| compound | Sommerfeld coefficient [mJ/(mol K²)], experimental |
|---|---|
| YBa2Cu3O6.89 (normal state, optimally doped, average of several reports) | 16 |
| Cd2Re2O7 (alpha-pyrochlore) | 30 |
| LaIn3 (Pm-3m, AuCu3 type) | 6.3 |
| LaSe (Fm-3m, NaCl type, separated from specific heat at medium temperatures) | 4.4 |
| CeCu2Si2 (low-temperature C/T) | 1100 |
| U(Sn0.6In0.4)3 (low-temperature limit, heavy-electron state) | 432 |
| Ti0.25Nb0.75 | 10 |
| Zr0.9Hf0.1Zn2 (Fd-3m, cubic Laves, MgCu2 type, zero magnetic field) | 42 |
| Mo0.298Re0.288Ru0.361Pd0.010Pt0.043 (P63/mmc, hcp) | 3.5 |
| Ce3Al (P63/mmc, α, Ni3Sn type, high-temperature value, above magnetic order) | 255 |
| Mn (I-43m, α) | 13 |
| VC0.84 (Fm-3m, B1 (NaCl type)) | 3 |
| Sc (P63/mmc, close-packed hexagonal) | 11 |
| Au (data include lower temperatures than earlier work) | 0.69 |
| Mg | 1.4 |
| MgCNi3 (Pm-3m, cubic anti-perovskite) | 28 |
| V | 9.3 |
| Pu | 16 |
| YBa2Cu3O7 (normal-state electronic C/T above Tc, approximate, given for YBa2Cu3O(6+x) with x > 0.8) | 18 |
| PuRhGa5 | 95 |
| Ce0.217Y0.783Pd3 (polycrystal) | 4.2 |
| YCoC | 14 |
| UNiSn (5f contribution, ThNiSn heat capacity subtracted, extrapolated to 0 K, antiferromagnetic phase) | 19 |
| Rb | 2.6 |
| CeFe2Ge2 | 210 |
| YbSbPt (F-43m, half-Heusler, approximate low-temperature value) | 9000 |
| Li (bcc) | 1.6 |
| PuCoGa5 (P4/mmm) | 77 |
| Nb3Ge (Pm-3n, A15) | 30 |
| Mn | 13 |
| YbBiPt (F-43m, half-Heusler, MgAgAs type, approximate, low temperature) | 8000 |
| YbSbPd (heavy-fermion low-temperature C/T) | 471 |